Computed values

Task: estimate the PBEsol+U+V (U and V by linear response) result for monoclinic vanadium sesquioxide (element: V).
Answer: E$_g$ (PBEsol+U+V) 3.21 eV
Experimentally, it has an optical gap of 0.66 eV (monoclinic, low-temperature insulating phase).